First-principles data

r2SCAN meta-GGA run on tetragonal ZrNbSb (I4/mmm) finished: volume of the conventional unit cell (12 atoms) = 254.4 Å³
HSE06 hybrid DFT run on tetragonal Mo2C (I4/mcm) finished: volume of the conventional unit cell (Z = 4) = 138.0 Å³
r2SCAN meta-GGA run on hexagonal Zr3PtNiAgAl3 (P-62c) finished: volume of the conventional unit cell (18 atoms) = 313.1 Å³
PET-MAD-S 1.6 (machine-learned potential) run on ScYAl2N4 (Pm) finished: volume of the conventional unit cell (Z = 1) = 106.5 Å³, volume per atom = 13.31 Å³
WC run on hexagonal diamond Si finished: volume of the conventional unit cell (4 atoms) = 80.75 Å³, volume per atom = 20.19 Å³
r2SCAN meta-GGA run on tetragonal NbSBr (I-4m2) finished: volume of the conventional unit cell (24 atoms) = 550.8 Å³, volume per atom = 22.95 Å³
r2SCAN meta-GGA run on orthorhombic Ta2WC3 (Pnma) finished: volume of the conventional unit cell = 261.4 Å³, number of formula units Z = 4
GGA-PBE run on Na3As-type Na3Sb finished: volume of the conventional unit cell (Z = 2) = 238.0 Å³, volume per atom = 29.75 Å³
SevenNet-0 (machine-learned potential) run on TiTaCo6 (P4/mmm) finished: volume of the conventional unit cell (8 atoms) = 94.60 Å³
EAM (force field) run on tetragonal PtNiCu6 (P4/mmm) finished: volume of the conventional unit cell (Z = 1) = 93.07 Å³
r2SCAN meta-GGA run on tetragonal Pd9AuIn2 (P4/mmm) finished: volume of the conventional unit cell = 189.7 Å³, number of atoms in the cell = 12
r2SCAN meta-GGA run on orthorhombic MnAuZn3 (Cmcm) finished: volume of the conventional unit cell = 297.2 Å³, number of formula units Z = 4, volume per atom = 14.86 Å³
r2SCAN meta-GGA run on Mo2N (I41/amd) finished: volume of the conventional unit cell (12 atoms) = 143.4 Å³
r2SCAN meta-GGA run on monoclinic ordered BaZn0.5Cd1.5O3 (C2) finished: volume of the conventional unit cell = 369.4 Å³, number of atoms in the cell = 24
GGA-PBE run on cubic LiPd3 (Pm-3m) finished: volume of the conventional unit cell = 58.52 Å³, number of atoms in the cell = 4
LAK run on metacinnabar (HgS) finished: volume of the conventional unit cell (Z = 4) = 221.1 Å³
GGA-PBEsol run on monoclinic TaNbC2 (C2/m) finished: volume of the conventional unit cell = 263.3 Å³, number of formula units Z = 6, volume per atom = 10.97 Å³
mBEEF run on tetragonal LaYTi2O6 (P4/mmm) finished: volume of the conventional unit cell (Z = 1) = 118.4 Å³
r2SCAN meta-GGA run on tetragonal MnAu9Cu2 (P4/mmm) finished: volume of the conventional unit cell (Z = 1) = 197.5 Å³
SCAN+rVV10 run on Ag3O2 (R-3m) finished: volume of the conventional unit cell (hexagonal axes, Z = 3) = 238.3 Å³
r2SCAN meta-GGA run on monticellite (CaMgSiO4) (Pnma) finished: volume of the conventional unit cell = 339.9 Å³, number of atoms in the cell = 28
r2SCAN meta-GGA run on trigonal Ca3Cu2Cd2P4 (P-3m1) finished: volume of the conventional unit cell (Z = 1) = 221.5 Å³
GGA-PBEsol run on HgMg2SSe2 (P3m1) finished: volume of the conventional unit cell = 154.8 Å³, number of atoms in the cell = 6
r²SCAN+U run on triclinic Ni3TiO5 (P1) finished: volume of the conventional unit cell (54 atoms) = 527.0 Å³
HSE06+D3(BJ) run on TaPtS4 (P2/m) finished: volume of the conventional unit cell = 111.5 Å³, number of atoms in the cell = 6
r2SCAN meta-GGA run on hexagonal KMgBe3F9 (P-6) finished: volume of the conventional unit cell = 180.6 Å³, number of atoms in the cell = 14
r2SCAN meta-GGA run on monoclinic TaNb3 (P2/m) finished: volume of the conventional unit cell = 72.19 Å³, number of formula units Z = 1
r²SCAN+rVV10 run on TiWN2 (R-3m) finished: volume of the conventional unit cell (hexagonal axes) = 117.0 Å³, number of formula units Z = 3, volume per atom = 9.748 Å³
r²SCAN+rVV10 run on trigonal IrTe2 finished: volume of the conventional unit cell = 73.33 Å³, number of atoms in the cell = 3
GGA-PBEsol run on tetragonal Co5Sb4 (I4/m) finished: volume of the conventional unit cell (18 atoms) = 297.8 Å³
GGA-PBEsol run on rock-salt CdS (Fm-3m) finished: volume of the conventional unit cell (Z = 4) = 156.7 Å³, volume per atom = 19.58 Å³
PET-OMat-S (machine-learned potential) run on L12 CrPd3 finished: volume of the conventional unit cell (4 atoms) = 59.26 Å³